At the r2SCAN level, Au₂InSb in P6̄m2 shows a smallest gold–gold separation d_min of 2.77 Å, an Au–In nearest-neighbor distance of 2.87 Å and an Au–Sb nearest-neighbor distance of 2.88 Å.